Computed values

Compound & Space group & Functional & Result \\
\hline
Pd$_{2}$LaGe$_{3}$ & I4/mmm, tetragonal & r2SCAN & CIE 1976 lightness 76; a* -1; CIELAB yellow-blue coordinate b* 2; C* 2 \\
AlReSi & P4/nmm, tetragonal & r2SCAN & ΔE$_{hull}$ 0.0 meV per atom; cohesive energy 5.79 eV/atom; ρ$_{calc}$ 9.89 g/cc; formation energy per atom including spin-orbit coupling -0.489 eV/atom \\
Ni$_{2}$Sr$_{3}$Sb$_{4}$ & C2/m, monoclinic & r2SCAN+rVV10 & Sr 4d PDOS at E$_{F}$ (states/eV/Sr atom) 0.16; Ni 3d PDOS at E$_{F}$ (states/eV/Ni atom) 0.39; Sb 5s PDOS at E$_{F}$ (states/eV/Sb atom) 0.016; Sb 5p PDOS at E$_{F}$ (states/eV/Sb atom) 0.26 \\
Th2CH & P3m1 & r2SCAN & occupied H 1s band centre relative to E$_{F}$ -5.00 eV \\